Simulation summary

r2SCAN meta-GGA predicts that Sr<sub>3</sub>AuIn (C2/m, monoclinic) has a G-modulus of 11.7 GPa, an elastic modulus of 30.5 GPa, a ν of 0.30, a ρ of 5.19 g cm⁻³, a bulk modulus (K) of 25.6 GPa and a universal anisotropic index of 1.0.